Calculated properties

intermetallic TiCu2Ga (space group #225) by PBEsol+DMFT => Sommerfeld parameter γ 4.508 mJ/(mol K²)
silver indium oxide AgIn5O8 (space group #216) by DFT-r2SCAN => phonon contribution to the entropy (T = 50 K) 36 J/(mol K), phonon contribution to the entropy (T = 100 K) 101 J/(mol K), phonon contribution to the entropy (T = 200 K) 227 J/(mol K), phonon contribution to the entropy (T = 298 K) 330 J/(mol K), phonon contribution to the entropy (T = 600 K) 549 J/(mol K), phonon contribution to the entropy (T = 1000 K) 721 J/(mol K)
manganese gallium selenide Mn4GaSe8 (space group #216) by r²SCAN, quasi-harmonic to first order, at constant pressure, with the electrons' part, if any => heat capacity at constant pressure at room temperature (r2SCAN) 316 J/(mol K)
Ta4Nb3Mo2 (space group P-1) by DFT-r2SCAN => hull distance 40 meV per atom, crystal binding energy relative to isolated atoms 7.00 eV per atom, Fermi-level density of states 1.02 per eV per atom, band value of the electronic specific heat coefficient 21.60 mJ/(mol K²), density 12.65 g cm⁻³, heat of formation with spin-orbit effects included -0.069 eV per atom